Calculations on Rb3NaBr4 (Pm-3m) with LDA yield a bulk modulus K of 19 GPa. Calculations on ordered Sc0.5Al0.5N (R3m) (uniaxial strain ε = +1% along [1-100]) with PBEsol yield a bulk modulus K of 164 GPa. With PBEsol, we obtain for SrCa3Zn2N4 (Amm2) a bulk modulus K of 83 GPa. Calculations on WMoCSi (Pmm2) with PBEsol yield a bulk modulus K of 264 GPa. Calculations on B2 RuZr with SevenNet-0 (machine-learned potential) yield a bulk modulus K of 184 GPa. With LDA, we obtain for calcium chloride (Fm-3m) a bulk modulus K of 50 GPa. Calculations on VB (Pnma) (no spin) with r2SCAN yield a bulk modulus K of 287 GPa. In the lab, SrCl2 (fluorite, Fm-3m) shows a bulk modulus of 36.81 GPa (298 K, adiabatic, from single-crystal constants, Brillouin scattering elastic constants). Calculations on strontium chloride (Pnnm) with PBE yield a bulk modulus K of 12 GPa. In experiments on unstrained BAs (cubic, F-43m), the bulk modulus is 148 GPa. With PBEsol, we obtain for c-boron arsenide (-1.2% (110) biaxial strain) a bulk modulus K of 153 GPa. With r2SCAN, we obtain for Cu3SbS3 (R3c) a bulk modulus K of 43 GPa. In the lab, Rh (Fm-3m) shows a bulk modulus of 270.4 GPa (298 K, isothermal). Calculations on Rh (Fm-3m) with PBE yield a bulk modulus K of 258 GPa. Calculations on pyrite-type rhodium ditelluride with PBEsol yield a bulk modulus K of 114 GPa.